Cs2KErF6 (space group I4/m) by DFT-r2SCAN -> cell volume V (20 atoms) 413.2 Å³
Fe2Al (space group I4/mcm) by DFT-PBEsol -> volume of the unit cell 148.1 Å³, number of atoms in the cell 12
KSrRh4As4 (space group Cmmm) by DFT-r2SCAN -> conventional cell volume (20 atoms) 409.2 Å³, volume per atom 20.46 Å³
Sn3Si7 (space group Imm2) by DFT-PBEsol -> unit cell volume 476.4 Å³, number of formula units Z 2